Calculated properties

1. RbTaTeO6 (P-31c): r2SCAN meta-GGA avg. Bader charge (Rb) 0.91 e, avg. Bader charge (Ta) 3.01 e, avg. Bader charge (Te) 3.42 e, avg. Bader charge (O) -1.22 e
2. ReTl2I2Br4 (C2/m): r2SCAN+rVV10 shifted to the HSE06 gap n(0) 2.37, ε∞ 5.62, refractive index at 589 nm 2.59, optical birefringence (λ → ∞) 0.019, birefringence at a wavelength of 589 nm 0.030, direct absorption onset at α = 1 μm⁻¹ 2.54 eV
3. BiAl2Sb (I-42d), substitutional O impurity at the Sb site, defect formation energy minimized over growth conditions: r2SCAN+rVV10 with HSE06 band edges formation energy at the VBM for charge state +1 2.93 eV, formation energy at the VBM for charge state 0 3.47 eV, formation energy at the VBM for charge state -1 3.76 eV, formation energy at the VBM for charge state -2 5.12 eV, formation energy at the VBM for charge state -3 6.56 eV
4. Ga4Al2Sb5As (P3m1), (10-10) surface: r2SCAN+rVV10 surface energy 0.62 J/m2
5. AcSi7P10 (P1): r2SCAN meta-GGA N_6d(EF) of Ac in states/(eV·Ac atom) 0.48, N_5f(EF) of Ac in states/(eV·Ac atom) 0.057, N_3p(EF) of Si in states/(eV·Si atom) 0.15, N_3p(EF) of P in states/(eV·P atom) 0.090
6. In2MnZnO6 (R3): r2SCAN with spin–orbit coupling MAE/V 0.036 MJ/m³, magnetocrystalline anisotropy (MCA) 0.025 meV per magnetic atom, total spin magnetisation (μ₀M_spin) 0.31 T
7. SnTiCs2O4 (Pmmn): r2SCAN meta-GGA valence-band separation Ev1 − Ev2 0.00 eV
8. Li3Ti4O8 (P-4m2), wavelength: 555, thickness: 200: r2SCAN, from the optical spectrum Drude plasma energy ħω_p 3.02 eV
9. CrFeMgO4 (Imma): r2SCAN+U shifted to the HSE06 gap index of refraction for a-polarized light (589 nm) 2.10, n (E ∥ b, λ = 589 nm) 2.08, refractive index n in the crystallographic c direction at λ = 589 nm 2.11
10. SnIn2Mg (P4mm): r2SCAN meta-GGA resistivity–mean free path product along the worst axis 10.4 ×10⁻¹⁶ Ω m²
11. Sn(100) on LaScO3(100) (orthorhombic perovskite structure): r2SCAN+rVV10 with HSE06 band edges n-SBH 2.13 eV
12. TiHf2O6 (Pbcn), element: O: r2SCAN, initial state alone average O 1s binding energy in the initial-state approximation 526.21 eV, span of 1s core-level energies over all oxygen sites without final-state effects 0.14 eV
13. UBN (Cmcm): r2SCAN meta-GGA rigidity modulus 145 GPa, Young's modulus 348 GPa
14. RbBiCoF6 (P3): r2SCAN+U E above hull 74 meV per atom, D_calc 5.04 g/cm^3, SOC-corrected formation energy -2.525 eV atom⁻¹
15. IrRhCr2 (I4/mmm): r2SCAN meta-GGA asymptotic Curie temperature -910 K
16. NiGa2S4 (nickel gallium sulfide) (C2/m): DFT-LDA highest spin magnetic moment among all atomic sites 0.917 μB
17. ScAgSe2(10-10) (P-3m1), top layer Se, then AgSc: r2SCAN meta-GGA directionally averaged tensile surface stress 0.6 N/m
18. Hg3Se2Te (P31m): HSE06 hybrid DFT calculated energy gap 0.00 eV
19. CSe2 (carbon diselenide) (P42/mnm), P = 1.5 GPa: optB88-vdW V/N 26.3 Å3/atom
20. Ca2Mg3Si4 (C2/m): r2SCAN meta-GGA resistivity–mean free path product along the worst axis 108 ×10⁻¹⁶ Ω m²
21. ZrN (100) contact to 1L phosphorene: r2SCAN+rVV10 unrelaxed work of separation W_sep 1.45 J/m2, out-of-plane spacing between the 2D layer and the electrode 2.90 angstrom, contact work function 2.21 eV, vacuum level change (sheet-covered minus bare surface) 2.01 eV
22. Ru3MnCu3CaO12 (R-3): r2SCAN+U bare plasma frequency ωpl 1.35 eV, Fermi velocity vF (rms) 1.47 ×10⁵ m/s, figure of merit ρ0λ 45.0 ×10⁻¹⁶ Ω m², min. plasma freq. 1.32 eV, maximum plasma frequency 1.41 eV, best-axis ρλ 42.3 ×10⁻¹⁶ Ω m²
23. ordered Mg0.4Cd0.2Zn0.4S (I-4m2), n-type carriers: HSE06 with spin–orbit coupling maximum power factor divided by relaxation time at 300 K 1.9 ×10¹⁰ W/(m K² s), maximum power factor divided by relaxation time at 600 K 5.3 ×10¹⁰ W/(m K² s), maximum power factor divided by relaxation time at 900 K 9.0 ×10¹⁰ W/(m K² s)
24. nadorite (PbSbO2Cl), holes: HSE06 with spin–orbit coupling thermopower S with 1e+18 carriers/cm³ at 900 K 720 μV/K, thermopower S with 1e+19 carriers/cm³ at 900 K 522 μV/K, thermopower S with 1e+20 carriers/cm³ at 900 K 325 μV/K, thermopower S with 1e+21 carriers/cm³ at 900 K 144 μV/K
25. Rh2NiYB (P4/mmm): r2SCAN meta-GGA density of states at the Fermi level 0.053 per eV per atom
26. ordered Ba0.5Ca0.5Sb2 (Pm): r2SCAN+rVV10 imaginary dielectric function ε2 (interband only) at 0.5 eV 15, imaginary dielectric function ε2 (interband only) at 0.75 eV 11, imaginary dielectric function ε2 (interband only) at 1 eV 12, imaginary dielectric function ε2 (interband only) at 1.25 eV 18, imaginary dielectric function ε2 (interband only) at 1.5 eV 20, imaginary dielectric function ε2 (interband only) at 2 eV 16
27. A15 PtCr3: HSE06 hybrid DFT softest optical mode frequency at q = 0 (negative if unstable) -140.7 1/cm
28. HfY3Na3S8 (R-3m): r2SCAN meta-GGA avg. Bader charge (Na) 0.87 e, avg. Bader charge (Y) 2.04 e, avg. Bader charge (Hf) 2.29 e, avg. Bader charge (S) -1.38 e
29. PtNiF6 (R-3): HSEsol calculated energy gap 4.38 eV
30. TaHfY2N4 (P2/m): r2SCAN meta-GGA single-crystal elastic constant C44 180 GPa, single-crystal elastic constant C55 181 GPa, single-crystal elastic constant C66 158 GPa, single-crystal elastic constant C15 -28.2 GPa, single-crystal elastic constant C25 30.4 GPa, single-crystal elastic constant C35 0.0 GPa
31. Cr3Cu3Te8 (R-3m): HSE06 hybrid DFT calculated energy gap 0.00 eV
32. InAlGa4N6 (R3), -1% (11-20) biaxial strain: HSE06 hybrid DFT out-of-plane strain ε⊥ for the (11-20) orientation 0.661 %